Simulation summary

Compound & Symmetry & Case & Method & Remark & Work function [eV] \\
\hline
CrNi4(100) & I4/m & 8.3-Å-thick slab & r2SCAN & doubtful & 4.75 \\
Ni3Al2Sb2(0001) & R-3m & NM calculation & PBEsol & - & 4.24 \\
CaLaTi2O6 & Pmn21 & (001) surface, ending in 2 O over O & r2SCAN & - & 2.73 \\
Ag3AsSe4(110) & I-42m & Se-terminated, with 2 Ag beneath & r2SCAN+rVV10 & - & 5.84 \\
Tc5Si3(321) & I4/mcm & - & r2SCAN & - & 4.58 \\
MgPd5As & P4/mmm & (100) surface, ending in Pd3As over MgPd2 & r2SCAN & - & 4.85 \\
Mg8Rh2Au(001) & C2/m & 6.2-Å-thick slab & LDA & - & 3.00 \\
SrMg2Au(110) & Cmcm & 8.2-Å-thick slab & HSE06 & - & 3.47 \\
HfMn2B4(001) & Immm & - & r2SCAN & - & 3.76 \\
NbF4 & I4/mmm & freestanding sheet, 3L & HSE06+D3(BJ) & - & 5.61 \\
Sc6Cu2O(110) & P21/c & - & r2SCAN+rVV10 & - & 3.30 \\
Sc3Zr2N4(101) & C2/m & - & r2SCAN & - & 2.90 \\